Task: estimate the r2SCAN+rVV10 result for C14H16Cl2N2O6 (space group P-1).
Answer: me* (DOS) 13 m_0, effective density of states at the conduction band edge at room temperature 1.2e+21 cm^-3, E_CB2 − E_CB1 2.71 eV, hole effective mass mh* 7.3 m_0, effective hole mass for density of states calculations 9.2 m_0 and effective valence band density of states (300 K) 6.9e+20 cm^-3

Task: estimate the r2SCAN meta-GGA result for Sc8C3ON3 (space group R-3m).
Answer: plasma frequency 2.60 eV, root-mean-square Fermi velocity 2.70 ×10⁵ m/s, ρ0 × λ 23.8 ×10⁻¹⁶ Ω m², lowest free-carrier plasma energy 2.24 eV, maximum plasma frequency 2.76 eV and best-axis ρλ 22.3 ×10⁻¹⁶ Ω m²

Q: What does r2SCAN meta-GGA give for BaAu2GaGe (space group P4/nmm)?
A: The bulk modulus B is 73 GPa.

Task: estimate the r2SCAN meta-GGA result for BaRu2Si2 (space group I4/mmm).
Answer: plasma frequency 2.97 eV, root-mean-square Fermi velocity 4.72 ×10⁵ m/s, ρ0 × λ 27.7 ×10⁻¹⁶ Ω m², lowest free-carrier plasma energy 2.49 eV, maximum plasma frequency 3.19 eV and best-axis ρλ 24.4 ×10⁻¹⁶ Ω m²